Calculated properties

Ag$_{2}$S (Cmcm), element: Ag, temperature: 600, vacancies: 0 by PET-MAD corrected by r2SCAN, by classical dynamics -> base-10 logarithm of the tracer self-diffusion coefficient of silver at 600 K with no defects introduced (value or upper bound) -4.79 log₁₀ of cm²/s, log₁₀ σ_Ag (ionic, 600 K, perfect crystal, MD with DFT-corrected potential, value or upper limit) 0.53 S/cm